Simulation summary

At the PET-MAD-S 1.6 (machine-learned potential) level, AgRbSe2Zn (Cmme, No. 67) shows a volume of the conventional unit cell (20 atoms) of 560.9 Å³.